Task: estimate the DFT-r2SCAN result for LaYPd6 (P4/mmm).
Answer: E_hull 1 meV/atom, energy of cohesion 4.93 eV/atom, total density of states (TDOS) at EF 0.25 per eV per atom, band-structure Sommerfeld coefficient γ_band 4.72 mJ/(mol K²) and density ρ 10.08 g/cm³

Task: estimate the r2SCAN+rVV10 result for Cs3Pu3SnS8 (R-3m).
Answer: E_hull 46 meV/atom, energy of cohesion 4.43 eV/atom, total density of states (TDOS) at EF 0.51 per eV per atom, band-structure Sommerfeld coefficient γ_band 18.0 mJ/(mol K²), density ρ 5.38 g/cm³ and spin-orbit-corrected formation energy per atom -1.651 eV/atom